Simulation summary

compound, symmetry, case, functional, remark, result, experiment
Cd4Se3Te, Cm, -, DFT (r2SCAN), -, lowest optical-branch frequency at the BZ center (negative for an imaginary mode) 30.24 1/cm, -
Pd₂BiSb, Pbcm, -, DFT (r2SCAN), -, calculated VBM–CBM gap 0.00 eV, -
Pa₂AlGe₅, P4/mmm, -, DFT (r2SCAN), -, G 63 GPa; Young's modulus (Y) 158 GPa, -
Nb₆CoPt, Pm3̄, -, DFT (LDA), -, net magnetic moment μ 0.04 μB per atom, -
Sr₃Ga₃SbSi₂O₁₄, P321, "missing oxygen atom (V_{O}), 6g site at (0.09, 0.22, 0.77)", r²SCAN with HSE06 band edges, "further charges may be stable; From another starting structure this defect rearranged the whole cell, so a lower form exists, its energies are upper limits, and its levels may be wrong", "0–0 transition energy for hole capture starting from charge state +1 2.80 eV; relaxation energy E_rel (hole capture, initial charge +1) 1.51 eV; average phonon energy for hole capture in charge state +1 49 meV; Huang–Rhys factor (lower bound) for hole capture in the +1 charge state 30.9; classical barrier ΔEb for non-radiative hole capture in the +1 charge state 0.28 eV; PL peak position for radiative hole capture by the +1 charge state 1.30 eV", -
Re₂CoGa, F4̄3m, -, MS2, -, net magnetic moment μ 0.45 μB per atom, -
magnesium boron nitride (Mg₃BN₃), P4/mmm, applied [110]–[001] shear of +1.2%, rSCAN, -, calculated smallest direct gap 0.881 eV, -
Zr₂TiNi₃PdAs₄, Pm, -, DFT (r2SCAN), -, Fermi-level DOS projected onto Zr 4d orbitals (per eV per Zr atom) 0.26; Fermi-level DOS projected onto Ti 3d orbitals (per eV per Ti atom) 0.56; Fermi-level DOS projected onto Ni 3d orbitals (per eV per Ni atom) 0.20; Fermi-level DOS projected onto Pd 4d orbitals (per eV per Pd atom) 0.085; Fermi-level DOS projected onto As 4s orbitals (per eV per As atom) 0.006; Fermi-level DOS projected onto As 4p orbitals (per eV per As atom) 0.071, -
pseudowollastonite-type strontium germanate, -, -, DFT (r2SCAN), -, convex hull distance ΔE_hull 0.0 meV atom⁻¹; E_coh 5.36 eV per atom; density 4.33 g/cm³, "SrGeO3 (triclinic, P-1): density = 4.47 g/cm³ (direct density measurement)"
Ca6Si2O, Fm-3m, -, DFT (r2SCAN), -, band-gap shift per unit pressure -23.5 meV/GPa; calculated volumetric deformation potential of the energy gap 1.12 eV; calculated V(∂Eg^dir/∂V) 1.60 eV; K 47.6 GPa, -
PbGaCl₃, C2/m, -, r²SCAN+rVV10, -, principal EFG component Vzz at the Pb site -2.13 ×10²¹ V/m²; electric field gradient asymmetry η at the lead nucleus 0.03; principal EFG component Vzz at the Ga site -2.25 ×10²¹ V/m²; electric field gradient asymmetry η at the gallium nucleus 0.66; absolute value of the nuclear quadrupole coupling constant of gallium 9.30 MHz; position of the highest-frequency peak in the gallium NQR spectrum 4.98 MHz, -
CaAg6F8, R-3, -, hybrid DFT (HSE06), -, optical permittivity ε_opt 3.11; real part of the refractive index 1.76; birefringence δ 0.003; sub-gap reflectivity R 0.076; electronic polarizability αe 21.5 Å³ per formula unit, -
RhPdGe, F4̄3m, -, DFT (r2SCAN), -, real part of the relative permittivity at 633 nm -2.8; ε2 at 633 nm 19, -
SrCdB₈O₁₄, Pm, -, "r²SCAN+U, scaled to measurement", -, Mn²⁺ luminescence energy from r2SCAN+U 2.28 eV, -
CaBi₂O₅, P2₁/c, -, r²SCAN shifted to the HSE06 gap, -, refractive index n at 589 nm for polarisation normal to (100) 2.08; c-axis refractive index at 589 nm 2.32; refractive index for 589 nm light polarised parallel to the b-axis 2.95, -
Ta₃SiC₂, P6₃/mmc, -, DFT (r2SCAN), -, volume-specific absorption cross-section σ_abs/V of a small sphere in H₂O (400–700 nm) 15 μm²/μm³; volume-specific absorption cross-section σ_abs/V of a small sphere in H₂O (700–1350 nm) 4.6 μm²/μm³, -
cubic ScPd₃(110) on top of hexagonal K₃Sb(101̄0), -, -, r²SCAN+rVV10, this method failed a lab check: work of separation, interfacial work of separation 1.34 J/m2, -
Ba₃Ga₂O₆, I4/mmm, holes, HSE06 + SOC, -, 900 K Seebeck coefficient when doped to 1e+18 carriers per cubic centimeter 782 μV/K; 900 K Seebeck coefficient when doped to 1e+19 carriers per cubic centimeter 584 μV/K; 900 K Seebeck coefficient when doped to 1e+20 carriers per cubic centimeter 387 μV/K; 900 K Seebeck coefficient when doped to 1e+21 carriers per cubic centimeter 204 μV/K, -
GaS, R3m, -, HSE06+D3, -, calculated minimum direct band gap 2.71 eV; density 4.06 g/cm³; energy relative to competing phases -86 meV atom⁻¹, "GaS (hexagonal, P63/mmc): smallest direct gap = 3.05 eV, density = 3.75 g/cm³"
RhF3, Fd-3m, "O substituting for F, 8.33% O", DFT (r2SCAN), -, calculated widest gap in the density of states around EF 0.911 eV; calculated HOMO-LUMO energy gap ΔEHL 0.911 eV, -
Ru₂SiO₆, P4₂/mnm, -, DFT (r2SCAN), -, formation enthalpy -1.69 eV per atom, -
TaMoW₂, Fm3̄m, -, HSEsol, doubtful, ⟨vF⟩ 9.452 10⁵ m/s, -
Li₂RhSi₂, R3̄m, -, DFT (r2SCAN), -, "CIELAB lightness L* 73; a* coordinate in CIELAB color space -4; CIELAB b* 5; CIE 1976 a,b chroma 7", -
Sc₆CoAl₃, P2₁/m, -, DFT (r2SCAN), -, net magnetic moment μ 0.00 μB per atom, -